Computed values

compound	symmetry	functional	remark	total spin moment [μB per formula unit]
CaLu2O4	Fd-3m	HSEsol	-	0.00
nickel stannate (NiSnO₃)	R-3	WC	other calculations of this phase find no net moment	2.0
CeCuSeTe	R-3m	HSE06	another spin order may be lower	1.0
ScAu2Al	Fm-3m	r²SCAN	-	0.00